Computed values

With MACE-MPA-0 (machine-learned potential), we obtain for Co3Ni (space group P2/m) a unit cell volume (8 atoms) of 87.07 Å³. With PBEsol, we obtain for CoMn5 (space group P-62m, hexagonal) a cell volume V of 61.22 Å³ and a number of formula units Z of 1. Calculations on PbZr2O3 (space group P-6m2, hexagonal) with PBEsol yield a unit cell volume (Z = 1) of 85.83 Å³ and a volume per atom of 14.31 Å³. Calculations on CoSr2SbO6 (space group I4/m, tetragonal) with r2SCAN-L (remark: not the ground state) yield a unit-cell volume (Z = 2) of 251.8 Å³. Calculations on Cd7Hg7GdLiTe8Se8 (space group P1, triclinic) with r2SCAN+rVV10 yield a unit cell volume of 993.0 Å³ and a number of formula units Z of 1. With r2SCAN, we obtain for Zn2NBr (space group Ima2, orthorhombic) a unit cell volume of 290.2 Å³, a number of formula units Z of 4 and a volume per atom of 18.14 Å³. With PBEsol, we obtain for eta-Sn4Au (space group Ccce, orthorhombic) a volume of the unit cell of 498.1 Å³ and a number of formula units Z of 4. With r2SCAN+rVV10, we obtain for Ru4H3BC12O12 (space group Cm, monoclinic) a cell volume (Z = 2) of 921.0 Å³ and a volume per atom of 14.39 Å³. With MACE-MPA-0 (machine-learned potential), we obtain for zinc-blende GaAs a volume of the unit cell (Z = 4) of 189.0 Å³. Calculations on Zn3Sn2O5 (space group R3m, rhombohedral) with HSE06 yield a cell volume V (hexagonal axes) of 447.3 Å³ and a number of formula units Z of 3. With PBE, we obtain for SnAl2 (space group I4/mmm, tetragonal) a cell volume V (6 atoms) of 124.7 Å³ and a volume per atom of 20.78 Å³. Calculations on β-cristobalite-type GeO2 (space group I-42d, tetragonal) with r2SCAN yield a cell volume V of 192.7 Å³ and a number of formula units Z of 4. With r2SCAN, we obtain for NaCl-type CdS a unit cell volume of 162.7 Å³ and a number of formula units Z of 4. With r2SCAN, we obtain for ZrS2 (space group Fm-3m, cubic) a unit cell volume (12 atoms) of 244.7 Å³ and a volume per atom of 20.39 Å³. With r2SCAN, we obtain for Sr5As2S2 (space group R-3m, rhombohedral) a cell volume (hexagonal axes, 27 atoms) of 846.5 Å³ and a volume per atom of 31.35 Å³. With PBEsol, we obtain for hcp Cd (space group P63/mmc) a unit cell volume of 41.02 Å³, a number of atoms in the cell of 2 and a volume per atom of 20.51 Å³. With MACE-MPA-0 (machine-learned potential), we obtain for TeSO4 (space group Ima2, orthorhombic) a unit cell volume of 383.5 Å³, a number of atoms in the cell of 24 and a volume per atom of 15.98 Å³. With rev-vdW-DF2, we obtain for GaIn2B3N6 (space group P-6, hexagonal) a unit cell volume (Z = 1) of 159.8 Å³. Calculations on Ge9Si (space group R3m, rhombohedral) with GFN1-xTB (tight binding) yield a volume of the unit cell (hexagonal axes) of 723.9 Å³, a number of formula units Z of 3 and a volume per atom of 24.13 Å³. Calculations on Al2GaMoNb4 (space group I4/mcm, tetragonal) with r2SCAN yield a volume of the unit cell (32 atoms) of 533.8 Å³. Calculations on gamma-Li3PO4 with PET-OMAD-S (machine-learned potential) yield a volume of the unit cell (Z = 4) of 314.9 Å³. With LDA, we obtain for bcc Cu a unit-cell volume of 22.06 Å³ and a number of atoms in the cell of 2. With r2SCAN, we obtain for BiTa3O9 (space group P21/m) a cell volume (26 atoms) of 335.4 Å³ and a volume per atom of 12.90 Å³. With r2SCAN, we obtain for AgY4Na3Se6S2 (space group P3m1, trigonal) a volume of the conventional unit cell of 401.1 Å³ and a number of formula units Z of 1.